Simulation summary

At the r2SCAN level, Al3Cu (#166) shows a unit cell volume (hexagonal axes) of 351.9 Å³, a number of atoms in the cell of 24 and a volume per atom of 14.66 Å³.

At the SevenNet-l3i5 (machine-learned potential) level, Ag4O5Te (#2) shows a unit cell volume (Z = 2) of 298.7 Å³.

According to PBE+U, F5FeMg (#15) has a unit cell volume of 357.0 Å³ and a number of formula units Z of 4.

According to r2SCAN, BaCu4S4 (#87) has a unit cell volume (Z = 2) of 339.1 Å³.

At the r2SCAN level, YPtAgAu (F-43m) shows a unit cell volume (Z = 4) of 311.2 Å³.

At the PET-MAD-S 1.6 (machine-learned potential) level, Ge2HfTa2Zr (#107) shows a unit cell volume of 221.4 Å³ and a number of formula units Z of 2.

At the r2SCAN level, HfTi7 (#187) shows a unit cell volume of 143.6 Å³, a number of formula units Z of 1 and a volume per atom of 17.95 Å³.

According to r2SCAN, GeMnNiRu (#216) has a unit cell volume of 206.4 Å³ and a number of atoms in the cell of 16.

According to r2SCAN, Cu5Y6Zn (#65) has a unit cell volume of 505.4 Å³ and a number of atoms in the cell of 24.

At the PBE+U level, CsFeMnO4 (#8) shows a unit cell volume (Z = 4) of 556.4 Å³ and a volume per atom of 19.87 Å³.

According to r²SCAN+U+rVV10, ScInCrCl6 (C2) has a unit cell volume (18 atoms) of 496.8 Å³.

At the optB88-vdW level, AlBr5Cd (#71) shows a unit cell volume of 435.6 Å³ and a number of formula units Z of 2.

At the LDA level, TiHfC2 (P4/mmm) shows a unit cell volume (4 atoms) of 43.88 Å³.

According to r²SCAN+D3(BJ), Sc2O3 (P63/mmc) has a unit cell volume (Z = 2) of 121.4 Å³ and a volume per atom of 12.14 Å³.

According to BEEF-vdW, Au2IrSc4Zn (#166) has a unit cell volume (hexagonal axes, Z = 3) of 457.6 Å³.

According to PBEsol, GeHf2Si2Ta (#65) has a unit cell volume (Z = 2) of 201.4 Å³ and a volume per atom of 16.78 Å³.